Computed values

According to r2SCAN with HSE06 band edges, the arsenic self-interstitial in chalcopyrite GaAlAs2 (I-42d, #122) has a transition level above valence band (+1/0) of 0.79 eV, a transition level below conduction band (+1/0) of 1.29 eV, a transition level above valence band (0/-1) of 0.86 eV and a transition level below conduction band (0/-1) of 1.21 eV.